Simulation summary

| Compound | Space group | Functional | Result |
|---|---|---|---|
| GaGeTe3 | P-31m, No. 162 | r2SCAN+D3(BJ) | unit cell volume (Z = 2) 298.9 Å³ |
| Mo2IrCo | P4/mmm, No. 123 | PBEsol | unit-cell volume 54.36 Å³; number of atoms in the cell 4 |
| AlBN2 | Pmm2, No. 25 | r2SCAN+rVV10 | unit cell volume (8 atoms) 86.34 Å³ |
| Ti2NbFe2Pd | I4/mmm, No. 139 | r2SCAN | unit cell volume 335.3 Å³; number of atoms in the cell 24; volume per atom 13.97 Å³ |
| LuSe3 | Cmcm, No. 63 | PBE | volume of the unit cell 393.6 Å³; number of atoms in the cell 16 |
| K3RbBr4 | Cmmm, No. 65 | PET-MAD-S 1.6+D3(BJ) (machine-learned potential) | unit cell volume 582.6 Å³; number of formula units Z 2 |
| NaMgP | P4/nmm, No. 129 | r2SCAN | cell volume (6 atoms) 128.0 Å³ |
| YZrGe | I4/mmm, No. 139 | r2SCAN | volume of the unit cell 275.6 Å³; number of atoms in the cell 12; volume per atom 22.97 Å³ |
| GdSc4In3O12 | P3m1, No. 156 | PBE | cell volume V (Z = 1) 245.4 Å³ |
| AgSbSeS | R3m, No. 160 | r2SCAN | volume of the conventional unit cell (hexagonal axes, Z = 3) 270.4 Å³ |
| Si5Ge3 | P1, No. 1 | MACE-MPA-0 (machine-learned potential) | conventional cell volume 155.6 Å³; number of formula units Z 1; volume per atom 19.45 Å³ |
| TiV5CrMo | Immm, No. 71 | HISS | conventional cell volume 214.5 Å³; number of atoms in the cell 16 |